Calculations on CrWV2 (space group Fm-3m) with r2SCAN meta-GGA yield a real part of the dielectric function at 633 nm of 4.3 and an Im(ε) at 633 nm of 29.

With r2SCAN meta-GGA, we obtain for ZnPt2Sc (space group Pmmn) a real part of the dielectric function at 633 nm of -7.4 and an Im(ε) at 633 nm of 18.

With r2SCAN meta-GGA, we obtain for Nb4Ni2C (space group Fd-3m) a real part of the dielectric function at 633 nm of 2.9 and an Im(ε) at 633 nm of 24.

With r2SCAN meta-GGA, we obtain for Ni2Mg3Ge (space group Fd-3m) a real part of the dielectric function at 633 nm of -11 and an Im(ε) at 633 nm of 23.

Calculations on Al2GaY6 (space group Immm) with r2SCAN meta-GGA yield a real part of the dielectric function at 633 nm of -2.9 and an Im(ε) at 633 nm of 17.

With r2SCAN meta-GGA, we obtain for Pd8Ca3Sb (space group R3m) a real part of the dielectric function at 633 nm of -4.7 and an Im(ε) at 633 nm of 18.

Calculations on Al4ZnAg3 (space group Immm) with r2SCAN meta-GGA yield a real part of the dielectric function at 633 nm of -12 and an Im(ε) at 633 nm of 35.

Calculations on Ga2Pd2CaBa (space group P-3m1) with r2SCAN meta-GGA yield a real part of the dielectric function at 633 nm of -9.5 and an Im(ε) at 633 nm of 8.4.

With r2SCAN meta-GGA, we obtain for RuHfSr2O6 (space group Fm-3m) a real part of the dielectric function at 633 nm of 3.9 and an Im(ε) at 633 nm of 0.07.

With r2SCAN meta-GGA, we obtain for W4TaSi10 (space group I4/mmm) a real part of the dielectric function at 633 nm of 23 and an Im(ε) at 633 nm of 8.4.

Calculations on ZrSe (space group P63/mmc) with r2SCAN meta-GGA yield a real part of the dielectric function at 633 nm of 0.47 and an Im(ε) at 633 nm of 17.

With r2SCAN meta-GGA, we obtain for CuPtPa (space group P6_3/mmc) a real part of the dielectric function at 633 nm of 4.8 and an Im(ε) at 633 nm of 20.

Calculations on NbZr2C2 (space group C2/m) with r2SCAN meta-GGA yield a real part of the dielectric function at 633 nm of 2.9 and an Im(ε) at 633 nm of 13.

Calculations on Au2BaGe2 (space group I4/mmm) with r2SCAN meta-GGA yield a real part of the dielectric function at 633 nm of 5.5 and an Im(ε) at 633 nm of 14.

Calculations on Ag2Pd7Y3 (space group R-3m) with r2SCAN meta-GGA yield a real part of the dielectric function at 633 nm of -4.7 and an Im(ε) at 633 nm of 21.

With r2SCAN meta-GGA, we obtain for Pt4Sr3As4 (space group Pmmm) a real part of the dielectric function at 633 nm of -0.50 and an Im(ε) at 633 nm of 11.

With r2SCAN meta-GGA, we obtain for AuY4PSe2 (space group P2/m) a real part of the dielectric function at 633 nm of 1.9 and an Im(ε) at 633 nm of 5.0.